Simulation summary

Task: estimate the GFN1-xTB (tight binding) result for NbW7 (#123).
Answer: conventional cell volume (Z = 1) 133.7 Å³

Task: estimate the PBE+U result for Lu3Gd2Si3 (#193).
Answer: conventional cell volume (Z = 2) 384.6 Å³

Task: estimate the r2SCAN result for rock-salt chromium(III) nitride (remark: not the ground state; doubtful).
Answer: conventional cell volume (8 atoms) 73.61 Å³ and volume per atom 9.201 Å³

Task: estimate the SCAN result for Pb2Sn2STe3 (#123).
Answer: conventional cell volume 250.2 Å³, number of formula units Z 1 and volume per atom 31.27 Å³

Q: What does r2SCAN give for ruthenia (RuO2) (#136)?
A: The conventional cell volume (Z = 2) is 62.34 Å³.

Task: estimate the r2SCAN result for CrSnO4 (#198).
Answer: conventional cell volume 347.4 Å³ and number of formula units Z 4

Q: What does PBEsol give for MgNbPBr (Pmm2)?
A: The conventional cell volume is 96.23 Å³ and the number of atoms in the cell is 4.

Task: estimate the r²SCAN+rVV10 result for C34H28S2 (#2).
Answer: conventional cell volume (Z = 1) 611.8 Å³ and volume per atom 9.560 Å³

Task: estimate the r2SCAN result for PdPt6Cu (Fm-3m).
Answer: conventional cell volume (Z = 4) 473.6 Å³

Task: estimate the rSCAN result for half-Heusler TaFeSb (#216).
Answer: conventional cell volume 206.7 Å³, number of formula units Z 4 and volume per atom 17.22 Å³

Task: estimate the r2SCAN result for CaMnNb2N4 (#63).
Answer: conventional cell volume 368.0 Å³ and number of atoms in the cell 32

Q: What does MACE-MPA-0 (machine-learned potential) give for chromium monosilicide (CrSi) (#14)?
A: The conventional cell volume is 97.86 Å³ and the number of formula units Z is 4.

Task: estimate the PET-OMat-S (machine-learned potential) result for Sc4Zr2Bi2ON (#139).
Answer: conventional cell volume (20 atoms) 372.0 Å³

Q: What does PBEsol give for Ti4CN3 (#221)?
A: The conventional cell volume (8 atoms) is 75.38 Å³.

Q: What does PET-OMat-S (machine-learned potential) give for Ga6AlSb3As4 (R3m)?
A: The conventional cell volume (hexagonal axes) is 1107 Å³ and the number of atoms in the cell is 42.

Q: What does PBEsol give for MgZn5Te6 (P-31m)?
A: The conventional cell volume is 280.7 Å³ and the number of formula units Z is 1.